First-principles data

Ni21Be2B6 [Fm-3m] was studied in r2SCAN, where its volume equals 9 Å³/atom.

LaYGeI2 [P3m1] (temperature: 300) was studied in Boltzmann equation in PET-MAD, on a structure that the potential relaxed and DFT didn't, where its mean lattice thermal conductivity at 300 K by the Boltzmann equation in a learned potential equals 2.84 W/(m K), its lattice thermal conductivity in its best direction at 300 K by the Boltzmann equation in a learned potential equals 4.16 W/(m K), its lattice thermal conductivity in its worst direction at 300 K by the Boltzmann equation in a learned potential equals 0.20 W/(m K), its ratio of the best direction's lattice thermal conductivity to the worst's at 300 K by the Boltzmann equation in a learned potential equals 20.57, its mean lattice thermal conductivity with one isotope of each element at 300 K by the Boltzmann equation in a learned potential equals 2.85 W/(m K) and its mean width of the phonons, as a share of their frequency, at 300 K by the Boltzmann equation in a learned potential equals 1.5 %.

Li2(OH)I [Pnma] was studied in r2SCAN+rVV10, where its density equals 2.82 g/cm³, its energy above competing phases equals -3 meV/atom and its cohesive energy equals 3.54 eV/atom.

Cd2Pt2O7 [Fd-3m] was studied in r2SCAN, where its density equals 9.34 g/cm³, its energy above competing phases equals 4 meV/atom, its cohesive energy equals 3.90 eV/atom and its states at Fermi level equals 0.60 per eV per atom.

Within an optimally tuned hybrid (PBE-based), SiBPO6 [P2_12_12_1] is found to have a theoretical excess of the least direct gap over the band gap, by the optimally tuned hybrid of 0.00 eV, a tuned share of exact exchange at short range of 39.1 % and a spread of the Wannier function that it's tuned on of 1.18 Å².

PbTa2Se4 [Imm2] was studied in r2SCAN with spin-orbit coupling, where its mean spin splitting at the Fermi level in r2SCAN equals 134 meV.

laurionite (Pb(OH)Cl) was studied in r2SCAN, where its density equals 6.12 g/cm³, its energy above competing phases equals -28 meV/atom and its cohesive energy equals 3.61 eV/atom. Experimentally, it has a density of 6.24 g/cm³ (laurionite).

Within PET-OMAD-S (machine-learned potential), rhombohedral Bi [R-3m] (pressurized to 2 GPa) is found to have an elastic constant C44 of 21.93 GPa, a Poisson's ratio (Hill average) of 0.344, a longitudinal speed of sound in a polycrystal of 2.493 km/s, a transverse speed of sound in a polycrystal of 1.217 km/s and an elastic Debye temperature of 127.4 K. In the lab, Bi (R-3m) at ambient pressure shows a Poisson's ratio of 0.3336 (polycrystal, 298 K), a longitudinal speed of sound of 2200 m/s (polycrystal), a transverse speed of sound of 1.1 km/s (293 K, isotropic solid) and a Debye temperature of 116 K (298 K). In the lab, Bi (trigonal, R-3m) at ambient pressure shows a C44 of 10.8 GPa (single crystal, 293 K).

Within GW (G0W0 from PBE), AlSb [F-43m] is found to have a theoretical smallest direct gap of 2.279 eV. In the lab, AlSb (F-43m) shows a smallest direct gap of 2.21 eV (298 K).

LuCBr [C2/m] was studied in r2SCAN+rVV10, where its width of the clear window above the lowest plasmon equals 0.33 eV, its width of the hyperbolic range of photon energy equals 2.24 eV, its chroma C* equals 28, its lightness L* equals 64, its redness a* equals -6 and its yellowness b* equals 27.

BiCuOI2 [P4/nmm] was studied in r2SCAN+rVV10, where its magnetic moment equals 0.0 μB/atom.

NbVN2 [P-6m2] was studied in rVV10, where its formation energy equals -1.2 eV/atom.